{"compound": "BaTe4O9", "space_group": "C2/c", "method": "r2SCAN with HSE06 band edges", "n-type pinning energy below the conduction band minimum [eV]": 1.47}
{"compound": "melilite-type barium magnesium disilicate", "method": "r2SCAN with HSE06 band edges", "remark": "only lower bounds", "n-type pinning energy below the conduction band minimum [eV]": 0.20}